Calculated properties

r²SCAN gives intermetallic TiAgAl6 in P-6m2, No. 187 a D(E_F) of 0.38 per eV per atom.

r²SCAN gives the lanthanum scandium zirconium oxide La2ScZrO in P4/mmm, No. 123 a D(E_F) of 0.37 per eV per atom.

r2SCAN+rVV10 predicts that the cesium calcium indium bromide Cs3CaIn2Br9 in P-3m1, No. 164 has a D(E_F) of 0.016 per eV per atom.

r²SCAN gives Ca3Rh2As2 in Pbcm a D(E_F) of 0.25 per eV per atom.

r²SCAN predicts that Sc2ZrZn6 in P6/mmm has a D(E_F) of 0.54 per eV per atom.

r2SCAN+rVV10 gives intermetallic Ba2NiIr in R3m, No. 160 a D(E_F) of 0.36 per eV per atom.

r²SCAN predicts that intermetallic NbAl12 in Im-3, No. 204 has a D(E_F) of 0.54 per eV per atom.

r²SCAN gives intermetallic SrPd2Ga4 in Pnma, No. 62 a D(E_F) of 0.30 per eV per atom.

r²SCAN gives TiTaWRu in P4mm a D(E_F) of 0.52 per eV per atom.

r²SCAN gives intermetallic LaPdAgSn2 in I-4m2, No. 119 a D(E_F) of 0.38 per eV per atom.

r²SCAN predicts that intermetallic Fe2Al in I41/amd, No. 141 has a D(E_F) of 0.47 per eV per atom.

r²SCAN gives the strontium magnesium zinc germanide Sr2MgZn3Ge4 in P-4m2, No. 115 a D(E_F) of 0.24 per eV per atom.

r²SCAN predicts that intermetallic CaIrGaAl3 in Pmma, No. 51 has a D(E_F) of 0.25 per eV per atom.

r²SCAN predicts that intermetallic CaAu2InGa in P4/nmm, No. 129 has a D(E_F) of 0.39 per eV per atom.

r²SCAN predicts that the calcium platinum germanide CaPtGe3 in I4mm, No. 107 has a D(E_F) of 0.28 per eV per atom.

r²SCAN predicts that intermetallic Ta3Ru2Pt in Cmmm, No. 65 has a D(E_F) of 0.79 per eV per atom.

r²SCAN gives intermetallic Ti2V2Al3 in Cmmm, No. 65 a D(E_F) of 0.79 per eV per atom.

r²SCAN predicts that the thulium nickel arsenide Tm2NiAs2 in P63/mmc, No. 194 has a D(E_F) of 0.21 per eV per atom.

r²SCAN predicts that intermetallic LaMgPt2Ga2 in P-3m1, No. 164 has a D(E_F) of 0.58 per eV per atom.

r²SCAN gives intermetallic Ba14SrIr in Imm2, No. 44 a D(E_F) of 0.83 per eV per atom.

r²SCAN gives intermetallic Hf4Ni3Cu in Pmm2, No. 25 a D(E_F) of 0.61 per eV per atom.

r²SCAN predicts that Pd5Ag4Zn in P4/mmm has a D(E_F) of 0.33 per eV per atom.

r²SCAN predicts that the mercury chromium iridium oxide HgCrIrO6 in C2, No. 5 has a D(E_F) of 0.14 per eV per atom.

r2SCAN+U predicts that Ac3Cu2CmO8 in P4mm, No. 99 has a D(E_F) of 0.20 per eV per atom.

r²SCAN gives La2RuRhP2O2 in P-4m2 a D(E_F) of 0.15 per eV per atom.

r²SCAN gives the lithium protactinium selenide LiPa5Se8 in I-4, No. 82 a D(E_F) of 0.50 per eV per atom.

r²SCAN predicts that intermetallic La5In in Cmmm, No. 65 has a D(E_F) of 1.11 per eV per atom.

r2SCAN+rVV10 predicts that intermetallic In7Bi5 in Cm, No. 8 has a D(E_F) of 0.44 per eV per atom.

r²SCAN gives Ag5Se in P-62m a D(E_F) of 0.18 per eV per atom.

r²SCAN gives intermetallic TaNb5W6 in Immm, No. 71 a D(E_F) of 0.63 per eV per atom.

r²SCAN gives dizirconium carbide in P-3m1, No. 164 a D(E_F) of 0.50 per eV per atom.

r²SCAN predicts that intermetallic Zr2NiPd3Al2 in P3m1, No. 156 has a D(E_F) of 0.67 per eV per atom.